Computed values

| Formula | Symmetry | Case | Theory | Remark | Maximum zone-center phonon frequency (no LO-TO splitting) [cm-1] |
|---|---|---|---|---|---|
| Cd4Zn2Se2Te3S | P1 | +1% biaxial strain in the (100) plane | MACE-MPA-0 (machine-learned potential) | without LO-TO splitting | 248 |